Calculated properties

We ran DFT-HSE06 on Ga substituting for Si in Ta2Co3Si (P63/mmc) (1 in 6) and found that its DOS near E$_F$ (about ±0.4 eV) is 0.600 states/eV per atom.
When a film with its surfaces parallel to the (001) planes of HgCdTe$_2$ (≈12-Å-thick layer with the outermost Te substituted by Se, indices in the ordered crystal's lattice basis) is calculated with optB86b-vdW, the electron affinity is 4.41 eV.
When RuCo$_3$Ta$_2$ (No. 194) is calculated with DFT-r2SCAN, the resistivity–mean free path product along the worst axis is 22.2 ×10⁻¹⁶ Ω m².
When Bi$_2$MgSr$_2$ (No. 36) is calculated with r2SCAN+SOC (remark: The undoped crystal's own electrons and holes change the coefficient by 10 μV/K or more up to 10¹⁸ per cm³ at 600 K and up to 10¹⁹ at 900 K, and the second set's often at heavier doping and lower temperature too. Those values hang on the gap, and on giving electrons and holes the same relaxation time. r2SCAN usually makes a gap too narrow. HSE06 gives these bands a gap of 0.47 eV), the intrinsic carrier conc. (T = 300 K) is 2.2e+14 cm⁻³, the intrinsic carrier conc. (T = 600 K) is 1.3e+17 cm⁻³ and the intrinsic carrier conc. (T = 900 K) is 1.6e+18 cm⁻³.
We ran DFT-HSE06 on ZrNb$_2$Ba$_3$O$_9$ (No. 164) and found that its computed E$_g$ is 0.00 eV.
We ran r2SCAN+rVV10 on Pb$_4$(CO$_3$)Cl$_6$·H$_2$O (No. 11) and found that its C 2p orbital occupancy per atom is 1.4, its occupied C 2p band center relative to the valence band maximum is -5.95 eV, its O 2p orbital occupancy per atom is 4.8, its occupied O 2p band center relative to the valence band maximum is -3.62 eV, its Cl 3p orbital occupancy per atom is 5.5 and its occupied Cl 3p band center relative to the valence band maximum is -1.61 eV.
We ran r2SCAN+D3(BJ)-ATM on C$_{13}$H$_{10}$N$_4$Te$_5$ (No. 5) and found that its hole effective mass m$_h$* harmonically averaged over directions is 1.238 m₀.
We ran r2SCAN+SOC on holes in Cu3VTe3S (R3m) (remark: The undoped crystal's own electrons and holes change the coefficient by 10 μV/K or more up to 10¹⁸ per cm³ at 600 K and up to 10¹⁹ at 900 K, and the second set's often at heavier doping and lower temperature too. Those values hang on the gap, and on giving electrons and holes the same relaxation time. r2SCAN usually makes a gap too narrow. HSE06 gives these bands a gap of 0.99 eV) and found that its (S²σ/τ)_max at T = 300 K subject to abs(S) ≥ 100 μV/K is 2.5 ×10¹⁰ W/(m K² s) and its (S²σ/τ)_max at T = 600 K subject to abs(S) ≥ 100 μV/K is 18 ×10¹⁰ W/(m K² s).